CdSb2PbO6 [R3] by LDA → cell volume V (hexagonal axes, Z = 3) 440.0 Å³
CrBr2 [C2/m] by r2SCAN → volume of the unit cell 170.3 Å³, number of formula units Z 2, volume per atom 28.38 Å³